formula, symmetry, theory, remark, result
Rb5CdF8, I-4, r2SCAN, -, unit cell volume (Z = 2) 509.3 Å³; volume per atom 18.19 Å³
Ni3TiO5, #143, r2SCAN+U, -, cell volume V 265.9 Å³; number of atoms in the cell 27
Ta2CoCu, Amm2, PBEsol, -, conventional cell volume (Z = 2) 114.7 Å³; volume per atom 14.34 Å³
HfO2 (hafnium oxide), #60, r2SCAN, -, conventional cell volume (Z = 4) 147.0 Å³
SrCa5Se6, #12, r2SCAN+rVV10, -, unit cell volume (Z = 2) 637.2 Å³
NbWHf2O8, Pm, vdW-DF, -, cell volume (12 atoms) 151.7 Å³; volume per atom 12.64 Å³
Ti3MoAl2C2, #156, PET-OMat-S (machine-learned potential), -, volume of the unit cell (Z = 1) 109.9 Å³
La3Fe6SiGe2, #12, PBEsol, doubtful: it relaxed to a cell whose proportions differ from the given one's by over 8%, conventional cell volume 435.4 Å³; number of formula units Z 2
TaV2N, #12, r2SCAN, -, unit cell volume 98.64 Å³; number of formula units Z 2; volume per atom 12.33 Å³
Y2Cu4As5, I4/mmm, HSE06, -, unit cell volume 391.7 Å³; number of atoms in the cell 22
CuGaS2 (copper gallium sulfide), #140, r2SCAN, -, volume of the unit cell (16 atoms) 283.8 Å³; volume per atom 17.74 Å³
NaLiHgF6, P312, PBEsol, -, unit-cell volume 121.9 Å³; number of formula units Z 1
Hf2ZrTiN4, #160, SevenNet-0 (machine-learned potential), -, cell volume V (hexagonal axes) 271.6 Å³; number of formula units Z 3
PbTiO2Se, #25, PBEsol, -, cell volume V 87.52 Å³; number of atoms in the cell 5; volume per atom 17.50 Å³
Ca4MgCdPd4, C2/m, SOGGA, -, unit cell volume 438.7 Å³; number of formula units Z 2; volume per atom 21.94 Å³
ScBi2AsSe4Te2, #8, rVV10, -, conventional cell volume (20 atoms) 583.6 Å³